Ca₂Pd₆Sb (space group C2/m); r²SCAN; mean Bader charge (Ca) 1.42 e; mean Bader charge (Pd) -0.52 e; mean Bader charge (Sb) 0.31 e
SrGaWO₅ (space group C2/c); r²SCAN+U; mean Bader charge (Sr) 1.66 e; mean Bader charge (Ga) 1.93 e; mean Bader charge (W) 2.93 e; mean Bader charge (O) -1.30 e
MoNi₂Pd₆ (space group C2/m); r²SCAN; mean Bader charge (Mo) 0.85 e; mean Bader charge (Ni) 0.08 e; mean Bader charge (Pd) -0.17 e
FrRbSb₃ (space group Fmmm); r²SCAN+rVV10; mean Bader charge (Fr) 0.73 e; mean Bader charge (Rb) 0.76 e; mean Bader charge (Sb) -0.50 e